Q: What does SevenNet-0 (machine-learned potential) give for VAs (#194)?
A: The unit cell volume (4 atoms) is 61.68 Å³.

Task: estimate the SevenNet-0 (machine-learned potential) result for SmCuO3 (#221).
Answer: unit cell volume 55.38 Å³ and number of atoms in the cell 5

Task: estimate the DFT-PBEsol result for MgHg3RhNi (#12).
Answer: volume of the unit cell 234.9 Å³ and number of atoms in the cell 12

Task: estimate the r²SCAN+rVV10 result for Cs5SeI3 (P4/mmm).
Answer: conventional cell volume 868.0 Å³ and number of atoms in the cell 18

Task: estimate the r²SCAN+D3(BJ) result for LaAlCl6 (#5).
Answer: volume of the conventional unit cell (Z = 2) 442.7 Å³ and volume per atom 27.67 Å³

Q: What does PET-MAD-S 1.6 (machine-learned potential) give for BaCuPbO4 (#107)?
A: The unit cell volume is 196.3 Å³ and the number of formula units Z is 2.

Task: estimate the EAM (force field) result for h-TiAl2.
Answer: conventional cell volume (12 atoms) 205.5 Å³

Task: estimate the DFT-r2SCAN result for defect chalcopyrite CdAl2S4 (I-4).
Answer: volume of the conventional unit cell (Z = 2) 317.7 Å³

Q: What does DFT (LDA) give for HfWC2 (#166)?
A: The unit cell volume (hexagonal axes, Z = 3) is 130.6 Å³ and the volume per atom is 10.89 Å³.

Task: estimate the HISS result for PdPt5B2 (#71).
Answer: conventional cell volume (16 atoms) 212.1 Å³

Task: estimate the DFT-r2SCAN result for Sr2RhTaO6 (#87).
Answer: conventional cell volume (20 atoms) 250.2 Å³

Q: What does PET-OMat-S+D3(BJ) (machine-learned potential) give for Se (#166)?
A: The conventional cell volume (hexagonal axes) is 146.6 Å³ and the number of atoms in the cell is 6.

Task: estimate the DFT-r2SCAN result for Zn8Si18O41(BO3)2 (P1).
Answer: unit cell volume (75 atoms) 998.2 Å³

Task: estimate the DFT-HSE06 result for CdHgZn2Te3Se (#8).
Answer: volume of the conventional unit cell 489.3 Å³ and number of formula units Z 2

Q: What does r²SCANh give for Na2Ti3Cl8 (#166)?
A: The cell volume (hexagonal axes) is 936.8 Å³, the number of atoms in the cell is 39 and the volume per atom is 24.02 Å³.

Q: What does r²SCAN+rVV10 give for Sc3Se5 (#2)?
A: The conventional cell volume (Z = 10) is 1919 Å³.

Q: What does HSE06+D3(BJ) give for As2OSe2 (#4)?
A: The unit cell volume (10 atoms) is 206.4 Å³.

Q: What does WC give for TaMo4 (#69)?
A: The cell volume V (20 atoms) is 317.7 Å³.

Task: estimate the r²SCAN+rVV10 result for BaMg2Sb2 (#139).
Answer: cell volume V 304.8 Å³ and number of atoms in the cell 10

Q: What does MACE-MPA-0 (machine-learned potential) give for ordered Al0.75Ga0.25As (#215)?
A: The cell volume (8 atoms) is 187.9 Å³.

Task: estimate the DFT-r2SCAN result for CrPt (#123).
Answer: unit cell volume 28.86 Å³ and number of atoms in the cell 2

Q: What does r²SCAN+rVV10 give for KGaTe2 (#140)?
A: The unit cell volume (Z = 4) is 503.8 Å³.

Task: estimate the HISS result for delta-Pd2Al3 (P-3m1).
Answer: conventional cell volume (Z = 1) 78.98 Å³

Q: What does revPBE give for cubic perovskite CaTiO3?
A: The cell volume is 59.65 Å³ and the number of formula units Z is 1.

Q: What does r²SCAN+rVV10 give for Mg2ZnO3 (#71)?
A: The volume of the conventional unit cell (Z = 2) is 112.4 Å³ and the volume per atom is 9.367 Å³.

Task: estimate the DFT-r2SCAN result for Ti17Ta3PtAu11C16 (#164).
Answer: unit cell volume (48 atoms) 614.4 Å³

Q: What does DFT-PBEsol give for GaAl3N4 (R3m)?
A: The conventional cell volume (hexagonal axes, 24 atoms) is 257.0 Å³ and the volume per atom is 10.71 Å³.

Q: What does r²SCAN+rVV10 give for BaIr2Ru (#160)?
A: The unit cell volume (hexagonal axes) is 284.9 Å³, the number of atoms in the cell is 12 and the volume per atom is 23.74 Å³.

Q: What does PBE+U give for LuSc2Mn3O9 (#185)?
A: The volume of the unit cell (30 atoms) is 350.1 Å³.

Q: What does DFT-r2SCAN give for TiV2Ir (P42/mmc)?
A: The unit-cell volume (8 atoms) is 112.7 Å³.

Q: What does DFT-PBEsol give for CuO (#88)?
A: The unit cell volume (Z = 16) is 319.8 Å³.

Q: What does DFT-r2SCAN give for GeO2 (#15)?
A: The unit cell volume (Z = 8) is 459.4 Å³.